PET-OMAD-S (machine-learned potential) predicts that Ga3AlAs2N2 (space group Cmm2) has a conventional cell volume of 259.9 Å³, a number of atoms in the cell of 16 and a volume per atom of 16.24 Å³. r²SCAN gives CaRuN3 (space group Cmcm) a unit cell volume (20 atoms) of 273.1 Å³. r²SCAN predicts that Fe12ZnInGe2 (space group I4/mmm) has a unit cell volume (32 atoms) of 401.1 Å³ and a volume per atom of 12.53 Å³. r²SCAN predicts that BaAg4Ge2 (space group R-3m) has a volume of the conventional unit cell (hexagonal axes, Z = 3) of 465.6 Å³ and a volume per atom of 22.17 Å³. SevenNet-0 (machine-learned potential) gives PdPtAsI (space group P3m1) a unit cell volume of 85.40 Å³, a number of atoms in the cell of 4 and a volume per atom of 21.35 Å³. r²SCAN gives CsHgInSe3 (space group C2/c) a unit cell volume of 3268 Å³, a number of atoms in the cell of 96 and a volume per atom of 34.04 Å³. PBEsol gives Pt3AgSi6 (space group R-3m) a volume of the conventional unit cell (hexagonal axes, 30 atoms) of 492.4 Å³. PBEsol predicts that SrCaMoO5 (space group P1) has a unit cell volume (8 atoms) of 127.2 Å³ and a volume per atom of 15.90 Å³. vdW-DF2 gives Sc2WN4 (space group Fddd) a cell volume V (Z = 8) of 778.5 Å³ and a volume per atom of 13.90 Å³. r²SCAN+rVV10 predicts that BaMgHgP2 (space group P3m1) has a volume of the unit cell (Z = 1) of 124.8 Å³. r²SCAN+U gives InV7O18 (space group C2) a cell volume V of 1108 Å³, a number of formula units Z of 2 and a volume per atom of 21.30 Å³. MACE-MPA-0 (machine-learned potential) predicts that Ti2Nb4Ni9 (space group Cm) has a cell volume V of 403.9 Å³, a number of atoms in the cell of 30 and a volume per atom of 13.46 Å³.